r2SCAN predicts that Cu2MnSiS4 (space group Pmn2_1) has a switching barrier upper bound of 217 meV/atom, a polar well depth upper bound of 217 meV/atom, an ideal switching field upper bound of 57.0 MV/cm and a non-polar reference's energy above the crystal of 217 meV/atom.